DFT results

Formula & Symmetry & Functional & Result \\
\hline
BaLa₂Cu₆ & No. 191 & DFT-r2SCAN & unscreened plasma energy of free electrons 4.57 eV; least unscreened plasma energy over polarisations 3.63 eV; lowest plasmon 10.81 eV; plasmonic quality −ε1/ε2 at 633 nm 0.94; sunlight absorbed by an opaque piece 36 %; daylight through a 10 nm film 43 % \\
La₂RhIrGe₄ & No. 38 & DFT-r2SCAN & unscreened plasma energy of free electrons 4.55 eV; least unscreened plasma energy over polarisations 2.36 eV; lowest plasmon 15.17 eV; plasmonic quality −ε1/ε2 at 633 nm 0.01; sunlight absorbed by an opaque piece 46 %; daylight through a 10 nm film 34 % \\
Au₆ZnGa₂ & No. 12 & DFT-r2SCAN & unscreened plasma energy of free electrons 6.02 eV; least unscreened plasma energy over polarisations 5.26 eV; lowest plasmon 11.10 eV; plasmonic quality −ε1/ε2 at 633 nm 1.4; sunlight absorbed by an opaque piece 22 %; daylight through a 10 nm film 25 % \\
MgAg₈Sn₂ & No. 71 & DFT-r2SCAN & unscreened plasma energy of free electrons 6.37 eV; least unscreened plasma energy over polarisations 5.88 eV; lowest plasmon 8.97 eV; plasmonic quality −ε1/ε2 at 633 nm 1.9; sunlight absorbed by an opaque piece 19 %; daylight through a 10 nm film 34 % \\
ScRhSb & No. 62 & DFT-r2SCAN & unscreened plasma energy of free electrons 3.40 eV; least unscreened plasma energy over polarisations 2.56 eV; lowest plasmon 17.47 eV; sunlight absorbed by an opaque piece 52 %; daylight through a 10 nm film 29 %; width of hyperbolic range 0.00 eV \\
Y₃Pd₇P₄ & No. 12 & DFT-r2SCAN & unscreened plasma energy of free electrons 2.59 eV; least unscreened plasma energy over polarisations 2.15 eV; lowest plasmon 16.10 eV; sunlight absorbed by an opaque piece 51 %; daylight through a 10 nm film 31 %; width of hyperbolic range 0.00 eV \\
Sc₄BiSb₂Te & No. 10 & r²SCAN+rVV10 & unscreened plasma energy of free electrons 3.39 eV; lowest plasmon 15.86 eV; sunlight absorbed by an opaque piece 59 %; daylight through a 10 nm film 32 %; width of hyperbolic range 0.00 eV; mean interband ε2 from 800 to 2500 nm 9.4 \\
Th2Zn17-type Pr₂Fe₁₇ & No. 166 & DFT-r2SCAN & unscreened plasma energy of free electrons 3.19 eV; lowest plasmon 8.53 eV; sunlight absorbed by an opaque piece 40 %; daylight through a 10 nm film 22 %; width of hyperbolic range 0.00 eV; mean interband ε2 from 800 to 2500 nm 43 \\